When InTe in R3m is calculated with r2SCAN+rVV10 with independent particles and HSE06's gap, at long wavelengths, the Δn(ω→0) in the IPA is 0.129 and the n(0) (IPA) is 2.99. We ran r2SCAN+D4 with independent particles and HSE06's gap, at long wavelengths on Sb$_{2}$Te$_{2}$S in R$\bar{3}$m and found that its Δn(ω→0) in the IPA is 0.637 and its n(0) (IPA) is 4.92. We ran r2SCAN+U with independent particles and r2SCAN+U's gap, at long wavelengths on Cr$_{8}$O$_{21}$ in P$\bar{1}$ and found that its Δn(ω→0) in the IPA is 0.099 and its n(0) (IPA) is 2.43. When InGa3N4 in Pmn21 is calculated with r2SCAN with independent particles and G0W0's gap, at long wavelengths, the Δn(ω→0) in the IPA is 0.024 and the n(0) (IPA) is 2.29.